Pd2S3 (space group Cmcm, #63)
functional: r2SCAN+rVV10
effective mass of electrons along the crystallographic c axis: 0.53 m_0
conduction-band effective mass along a: 1.1 m_0
electron m* (∥ b): 1.6 m_0

CsCrP2O2Se5 (space group P1, #1)
functional: r2SCAN+rVV10
electron m* at 7° relative to [1−10]: 1.4 m_0
electron m* at 13° relative to [110]: 5.2 m_0

C6H16Cl2P2Sn (space group P-1, #2)
functional: r2SCAN+rVV10
electron m* at 17° relative to [1−1−1]: 0.90 m_0
electron m* at 18° relative to [01−1]: 2.1 m_0
electron effective mass in a direction tilted 16 degrees from the a axis: 3.3 m_0

Ag2Cr2O7 (space group C2/m, #12)
functional: DFT-r2SCAN
electron m* at 7° relative to [10−1]: 1.3 m_0
electron effective mass at 22° from c*: 2.9 m_0
electron m* (∥ b): 4.8 m_0

Ba2OTe (space group Cmcm, #63)
functional: r2SCAN+rVV10
effective mass of electrons along the crystallographic c axis: 0.34 m_0
conduction-band effective mass along a: 0.56 m_0
electron m* (∥ b): 1.2 m_0

LaSF (space group P6_3/mmc, #194)
functional: DFT-r2SCAN
in-plane (ab) electron effective mass: 1.3 m_0
effective mass of electrons along the crystallographic c axis: 2.0 m_0

CuScS2 (space group P3m1, #156)
functional: DFT-r2SCAN
in-plane (ab) electron effective mass: 0.80 m_0
effective mass of electrons along the crystallographic c axis: 1.0 m_0

C6H20BGaO (space group P-1, #2)
functional: r2SCAN+rVV10
electron m* at 5° relative to [101]: 0.67 m_0
electron m* at 20° relative to [11−1]: 1.3 m_0
electron m* at 27° relative to [1−1−1]: 1.4 m_0

LaFe2Br8 (space group Cm, #8)
functional: r2SCAN+U+rVV10
effective mass of electrons along the crystallographic c axis: 11 m_0
electron m* (∥ b): 14 m_0

C18H14O2S2 (space group P-1, #2)
functional: r2SCAN+rVV10
effective mass of electrons (15° from the normal to the a–c plane): 0.66 m_0
effective mass of electrons at an angle of 6° to the normal of the (100) plane: 2.9 m_0
effective electron mass at 12° to the c direction: 11 m_0

LiBaCoH6 (space group P312, #149)
functional: DFT-r2SCAN
in-plane (ab) electron effective mass: 2.8 m_0
effective mass of electrons along the crystallographic c axis: 1.2 m_0

C3H6O2 (space group Pnma, #62)
functional: r2SCAN+rVV10
conduction-band effective mass along a: 1.6 m_0
electron m* (∥ b): 7.3 m_0
effective mass of electrons along the crystallographic c axis: 7.7 m_0

Bi2AlS4Br (space group C2/m, #12)
functional: r2SCAN+rVV10
electron m* (∥ b): 0.31 m_0
effective mass of electrons at an angle of 13° to the normal of the (100) plane: 0.45 m_0
effective electron mass at 13° to the c direction: 0.91 m_0

CsCoScCl6 (space group C2)
functional: r2SCAN+U+rVV10
electron m* (∥ b): 13 m_0
conduction-band effective mass along a: 22 m_0

Cs2Mn(SO4)2·6H2O (space group P2_1/c, #14)
functional: r2SCAN+U
effective electron mass at 4° to the c direction: 0.49 m_0
effective mass of electrons at an angle of 4° to the normal of the (100) plane: 0.51 m_0
electron m* (∥ b): 0.52 m_0

C9H10CuN6O (space group P-1, #2)
functional: r2SCAN+rVV10
electron m* at 15° relative to [10−1]: 37 m_0